First-principles data

Formula  Symmetry  System  Theory  Remark  Metastable transition level above valence band (+3/+2) [eV]  Metastable transition level above valence band (0/-1) [eV]  Metastable transition level above valence band (-1/-2) [eV]  Metastable transition level above valence band (-2/-3) [eV]
β-Ga2O3  C2/m  N on O's site next to a vacancy of Ga  DFT-r2SCAN  N_O–v_Ga can rearrange into a lower defect  1.53  2.02  1.88  1.91